crystal & space group & theory & remark & result \\
\hline
Na4HgAs2 & R-3m & an optimally tuned hybrid (PBE-based, with a spin-orbit correction) & - & theoretical excess of the least direct gap over the band gap, by the optimally tuned hybrid 0.20 eV \\
Na2NiRhO6 & C2/c & r²SCAN+U & - & lead of parallel spins over the best other order -30 meV per magnetic atom \\
Ti3CdC & Pm-3m & DFT (PBEsol) & - & volume 14.7 Å³ per atom \\
In4Ga2P5As & Pm & PET-OMAD-S (machine-learned potential) & - & lowest optical phonon at the zone centre (negative if imaginary) 46.08 cm⁻¹ \\
SrU2S4 & I-42d & DFT (PBE) & - & density 7.54 g/cm³; energy above competing phases 108 meV/atom; cohesive energy 5.34 eV/atom; states at Fermi level 0.98 per eV per atom \\
B2 ZrRu & Pm-3m & DFT (PBEsol) & doubtful & mean Fermi velocity 6.340 10⁵ m/s \\
SnNbGe2 & P-4m2 & MACE-MPA-0 (machine-learned potential) & - & lowest optical phonon at the zone centre (negative if imaginary) 20.71 cm⁻¹ \\
zinc-blende BeS & F-43m & PET-OMat-S (machine-learned potential) & - & volume 14.5 Å³ per atom \\